C10H5FN2 [P-1] by r²SCAN+rVV10 => nearest neighbours (C–H) 1.08 Å, nearest neighbours (C–N) 1.16 Å, nearest neighbours (C–F) 1.34 Å, nearest neighbours (C–C) 1.37 Å
Co2Ni9Zn [P4/mmm] by DFT (r2SCAN) => permittivity at 633 nm (ε1) -12, permittivity at 633 nm (ε2) 23
IrPtZnGa [Pmmm] by DFT (r2SCAN) => mean Bader basin volume (Ir) 18.1 Å³, mean Bader basin volume (Pt) 18.0 Å³, mean Bader basin volume (Zn) 9.7 Å³, mean Bader basin volume (Ga) 10.3 Å³
ScSbSe3 [P21/m], point defect Te_Sb by DD-RSH-CAM => transition level above valence band (+1/-1) 0.37 eV, transition level below conduction band (+1/-1) 0.87 eV
ordered SnS1.25Se0.5Te0.25 [P3m1] by rev-vdW-DF2 => volume 24.8 Å³ per atom
In4NAs2P [R3m] by DFT (LDA) => formation energy -0.05 eV per atom
Nd3Ni2TaO9 [P21/c] by r²SCAN+U => formation energy -3.02 eV per atom
La5Ag4Al [P4/mmm] by DFT (r2SCAN) => calculated band gap 0.00 eV
CuPd2S4 [Cmmm] by DFT (r2SCAN) => resistivity times mean free path along worst axis 201 ×10⁻¹⁶ Ω m²
ordered Sr0.5Ca0.5Pd2In [P-6m2] by DFT (r2SCAN) => states at the Fermi level 0.40 per eV per atom
AsTe glass (atomic ratio As:Te = 23:77) by r²SCAN+rVV10 (remark: a learned potential made the glass; its conductivities tend to be high) => Cahill-Pohl minimum thermal conductivity at 300 K 0.23 W/(m K), Cahill-Pohl minimum thermal conductivity at high temperature 0.23 W/(m K), longitudinal speed of sound 2.14 km/s, transverse speed of sound 1.17 km/s
NaLi3GeO4 [I41/a] by DFT (r2SCAN) => elastic constant (C11) 104 GPa, elastic constant (C12) 65.1 GPa, elastic constant (C13) 33.0 GPa, elastic constant (C33) 117 GPa, elastic constant (C44) 31.9 GPa, elastic constant (C66) 53.6 GPa
MgGa2SiN4 [I-42m], point defect V_Si (q = 0), Si-rich by DFT (r2SCAN) (remark: ends as another defect, in which one N atom has moved into the empty site) => change of net moment 0.0 μB
Nb3Mn2Ga3 [Immm] by DFT (r2SCAN) => mean Bader charge (Nb) 0.52 e, mean Bader charge (Mn) 0.11 e, mean Bader charge (Ga) -0.60 e
MgMnSi2O6 [C2/c] by r²SCAN+U => elastic constant (C11) 184 GPa, elastic constant (C12) 78.5 GPa, elastic constant (C13) 81.2 GPa, elastic constant (C22) 129 GPa, elastic constant (C23) 67.8 GPa, elastic constant (C33) 211 GPa
ordered Cs0.5Li0.5Cl [P4/nmm] by hybrid DFT (HSE06) => lattice constant a 4.920 Å, lattice constant c 9.572 Å, density 3.021 g/cm³, mean distance to the nearest neighbour 2.690 Å, shortest distance between two atoms 2.348 Å
Ca2Ru7O18 [P-1] by DFT (r2SCAN) => formation energy -1.45 eV per atom
LaCu2Si [R-3m], on the lattice of LaNi2Si by DFT (PBEsol) => lowest optical phonon at the zone centre (negative if imaginary) 124.2 cm⁻¹
Cr5Ge3 [I4/mcm], (101) face, terminated by half a layer of Cr, with Ge beneath by DFT (r2SCAN) => work function 4.44 eV
Sr7LaFe8O24 [Pm-3m] by r²SCAN+U => formation energy -2.32 eV per atom
Mo2GeB [P63/mmc] by DFT (r2SCAN) => shear modulus 107 GPa, Young's modulus 277 GPa, Poisson ratio 0.29, density 8.44 g/cm³, hydrostatic bulk modulus 221 GPa, universal anisotropy index 2.0
RbEuPS4 [P21/m] by r²SCAN+rVV10 => net magnetic moment 1.00 μB per atom
Co2PdNb4Se12 [C2/m] by r²SCAN+rVV10 => states at the Fermi level per eV per atom of its element (Co 3d) 0.078, states at the Fermi level per eV per atom of its element (Pd 4d) 0.14, states at the Fermi level per eV per atom of its element (Nb 4d) 0.21, states at the Fermi level per eV per atom of its element (Se 4p) 0.063
YFe5Al7 [Imm2] by DFT (r2SCAN) => states at the Fermi level per eV per atom of its element (Y 4d) 0.52, states at the Fermi level per eV per atom of its element (Fe 3d) 0.58, states at the Fermi level per eV per atom of its element (Al 3p) 0.17